First-principles data

With r2SCAN+U+rVV10, we obtain for Co(OH)2 (cobalt hydroxide) (space group C2/m) an elastic constant C46 of 4.4 GPa.